DFT results

r²SCAN run on VNiAl2 intermetallic [P4/mmm, No. 123] finished: CIELAB lightness = 76, CIE a* = -6, CIELAB yellow-blue coordinate b* = 1, colour coordinate C* (CIELAB) = 6
r²SCAN run on lanthanum copper germanide La3Cu2Ge3 [Cmcm, No. 63] finished: CIELAB lightness = 74, CIE a* = 2, CIELAB yellow-blue coordinate b* = 3, colour coordinate C* (CIELAB) = 4
r²SCAN run on ZrTaPd14 intermetallic [P4/mmm, No. 123] finished: CIELAB lightness = 83, CIE a* = 0.00, CIELAB yellow-blue coordinate b* = 3, colour coordinate C* (CIELAB) = 3
r²SCAN run on ytterbium cadmium oxide YbCd3O4 [Cmmm, No. 65] finished: CIELAB lightness = 33, CIE a* = -1, CIELAB yellow-blue coordinate b* = -11, colour coordinate C* (CIELAB) = 11